DFT results

Ag₂Au₃ intermetallic (space group I4/mmm) by r²SCAN => Drude plasma frequency 8.22 eV, Fermi velocity vF (rms) 13.0 ×10⁵ m/s, ρλ 9.82 ×10⁻¹⁶ Ω m², minimum plasma energy ħω_p 7.50 eV, ωp,max 8.56 eV, ρλ product along the best axis 8.94 ×10⁻¹⁶ Ω m²
Zr₂Nb₂Pt intermetallic (space group I4/mmm) by r²SCAN => zirconium 4d density of states at the Fermi energy per eV per zirconium atom 0.81, niobium 4d density of states at the Fermi energy per eV per niobium atom 0.97, platinum 5d density of states at the Fermi energy per eV per platinum atom 0.18
La₂NiRh₃ intermetallic (space group R-3m), non-spin-polarized by r²SCAN => enthalpy of formation -0.65 eV per atom
Mg₁₆ZnAl₁₂ intermetallic (space group I-43m) by r²SCAN => Re(ε) at 633 nm -39, imaginary relative permittivity (2nk) at 633 nm 27
BaNd₅Te₈ (barium neodymium telluride) (space group I-4) by r2SCAN+rVV10 (remark: 51% if the elements aren't told apart) => fraction of the Wulff shape covered by the predominant {hkl} family 27 %
CoNi₃ intermetallic (space group P-6m2), +1.5% equibiaxial strain in (0001) by PBEsol+DMFT => largest long-lived d-shell local moment in the paramagnetic state 1.075 μ_B, max. d-shell μ_inst 1.708 μ_B, ratio of the quasiparticle effective mass to the band mass 2.450
PdSbO₄ (space group I4₁md) by r²SCAN => average Bader charge of Pd 1.39 e, average Bader charge of Sb 3.06 e, average Bader charge of O -1.11 e
MgScAlTe4 (space group I-4), -1% uniaxial strain along [110] by GGA-PBEsol => effective mass of electrons 0.50 m0
Y₄SnPTe₂ (space group Cmmm), P2/m atomic arrangement with 62% mixed pairs by r²SCAN => DOS within ~0.4 eV of EF 0.328 states/eV per atom, relative energy taking the P2/m atomic ordering with 46% unlike-species pairs as zero 59.62 meV/atom
amorphous Sn70Si30 oxide by r2SCAN+rVV10 (remark: a learned potential made the glass) => material density 5.28 g/cm^3
Y₃CuSiS₇ (space group P6₃) by r²SCAN => minimum silicon–sulfur bond distance d_min 2.10 Å, minimum copper–sulfur bond distance d_min 2.22 Å, minimum yttrium–sulfur bond distance d_min 2.76 Å
Chevrel-phase SnMo₆Se₈ by r²SCAN => Drude plasma frequency 1.26 eV, Fermi velocity vF (rms) 1.81 ×10⁵ m/s, ρλ 60.4 ×10⁻¹⁶ Ω m², minimum plasma energy ħω_p 1.17 eV, ωp,max 1.42 eV, ρλ product along the best axis 49.7 ×10⁻¹⁶ Ω m²
C₁₂H₃₀N₈O₆Pt (space group P-1) by r2SCAN+rVV10 => enthalpy of formation -0.40 eV per atom
Ti₂TaGeSi₅ (space group C2) by optB88-vdW => enthalpy of formation -0.34 eV per atom
LaTiO₂N (LTON) (space group I2₁2₁2₁) by HSE => computed minimum direct band gap 2.32 eV, computed Eg^SOC 2.28 eV
Mn₂VGa intermetallic (space group Fm-3m), Va_{V}⁰, in the vanadium-rich limit by r²SCAN => unrelaxed formation energy E_f 1.71 eV, total magnetic moment change ΔM 4.5 μ_B